Calculated properties

LiPdTe (F-43m), (110) surface; r²SCAN+rVV10; surface formation energy 0.8 J m⁻²
Ca$_2$FeSeCl$_4$ (P-1); r²SCAN+U+rVV10; maximum local magnetic moment 3.43 Bohr magnetons; net magnetization 0.00 T; FM stabilisation energy against the most favourable competing order -117.6 meV per magnetic atom
Pd2Ga (Pnma), wavelength: 633, thickness: 10; r²SCAN; lowest plasma energy ħω_p over all polarisations 3.62 eV; ω$_p$,mid/ω$_p$,max (principal values) 0.88; spectral reflectance at 633 nm 63 %; −ε$_1$/ε$_2$ at 633 nm 0.41; L* value 82; a* value 0.00
Nb$_6$AuCd (R-3m), non-spin-polarized; r²SCAN; volumetric mass density 10.00 g/cm3; cohesive energy (E$_{coh}$) 5.36 eV/atom; D(E$_F$) 0.86 per eV per atom
hexagonal sodium phosphide, (0001) in-plane biaxial strain of -2%; PET-MAD-S 1.6 (machine-learned potential); frequency of the lowest Γ-point optical mode (negative values denote imaginary frequencies) 85.39 1/cm
vanadium antimonate (VSbO$_4$) (Cmmm), start: HSE06; spin-polarised G₀W₀@HSE06 (with PBE+U's spin-orbit coupling added); HSE06+G0W0 band gap with spin-orbit coupling 3.09 eV; exchange splitting of the conduction band minimum from G0W0 on top of HSE06 including spin-orbit coupling 0.00 eV; onset of unoccupied d states measured from E$_C$ (G0W0+SOC, HSE06 starting point) 0.61 eV
BaLa$_2$ThO$_6$ (P2$_1$/m); r²SCAN; volumetric mass density 7.47 g/cm3; cohesive energy (E$_{coh}$) 6.86 eV/atom
Ba2CdWO6 (P-3m1); r²SCAN; CBM effective mass 1.77 m₀
CoFeVO$_4$ (Cm); r²SCAN; volumetric mass density 5.23 g/cm3; cohesive energy (E$_{coh}$) 5.53 eV/atom
B2 SrCd, sheared by +3.38% between the [001] and [110] axes; r²SCAN (remark: doubtful: the differences between the cells may be largely numerical noise or rounding); Drude ħω_p (rms average over x, y and z) 5.134 eV; ⟨ρλ⟩ (orientational average) 14.21 10⁻¹⁶ Ω m²
ScGa3Al2 (P4mm); r²SCAN; volumetric mass density 5.12 g/cm3; formation energy with respect to competing phases 18 meV atom⁻¹; cohesive energy (E$_{coh}$) 3.61 eV/atom; D(E$_F$) 0.34 per eV per atom
Cu2SeSO8 (Amm2); PBE+D3(BJ); magnetization M 0.2 μB per atom